DFT results

1. SiSe₂F₅ (C2/m, No. 12): rVV10 (remark: without LO-TO splitting) maximum zone-center phonon frequency (no LO-TO splitting) 780 1/cm
2. Sn-Si-Al-O glass (cation ratio Sn:Si:Al = 80:12:8): r2SCAN+rVV10 (remark: a learned potential made the glass) mass density (ρ) 5.95 g/cm^3